Calculated properties

## CsBa2SnS4Cl [P21/c], on the r2SCAN+rVV10 structure
HSE06 results
calculated Eg (direct): 3.77 eV

## TiTa4 [R-3m, #166]
TASK results
calculated bandgap energy: 0.00 eV

## La16VCu15Sb32 [I-42m, #121]
r2SCAN+rVV10 results
average volume per atom: 24.9 Å³/atom

## VMo2O6(001) surface [P42/mnm, #136], half a plane of VO2 termination above Mo
r2SCAN results
shift of the outer V atoms toward the vacuum, relative to the slab midplane: -0.30 Å
shift of the outer O atoms toward the vacuum, relative to the slab midplane: 0.04 Å